Within r2SCAN meta-GGA, AgInW2O8 (space group P2/c) is found to have a mean longitudinal polar phonon of 62 meV.